According to r²SCAN, NpMn2Si2 (I4/mmm) has a N_6d(E_F) of Np in states/(eV·Np atom) of 0.30, a N_5f(E_F) of Np in states/(eV·Np atom) of 0.20, a N_3d(E_F) of Mn in states/(eV·Mn atom) of 0.32 and a N_3p(E_F) of Si in states/(eV·Si atom) of 0.087.
According to r2SCAN+rVV10, La8Ir3Te4Se (R-3m) has a N_5d(E_F) of La in states/(eV·La atom) of 0.92, a N_4f(E_F) of La in states/(eV·La atom) of 0.086, a N_5d(E_F) of Ir in states/(eV·Ir atom) of 0.12, a N_5s(E_F) of Te in states/(eV·Te atom) of 0.011, a N_5p(E_F) of Te in states/(eV·Te atom) of 0.13 and a N_4p(E_F) of Se in states/(eV·Se atom) of 0.096.
According to r²SCAN, Mg6Pd5Pt (Cmmm) has a N_4d(E_F) of Pd in states/(eV·Pd atom) of 0.15 and a N_5d(E_F) of Pt in states/(eV·Pt atom) of 0.18.
According to r²SCAN, Ca3Ag5 (P-62m) has a N_3d(E_F) of Ca in states/(eV·Ca atom) of 0.34 and a N_4d(E_F) of Ag in states/(eV·Ag atom) of 0.025.